DFT results

Calculations on Na4Se4Sn [P-421c] with r2SCAN+rVV10 and r2SCAN yield a maximum longitudinal piezoelectric coefficient e_33* of 0.16 C/m², a magnitude of the hydrostatic piezoelectric coefficient d_h of 0.0 pC/N, a largest squared electromechanical coupling coefficient for thickness vibration of 0.9 %, a highest e_31,f under substrate clamping of 0.26 C/m² and a maximum piezoelectric energy-harvesting figure of merit (FOM) of 0.9 GPa.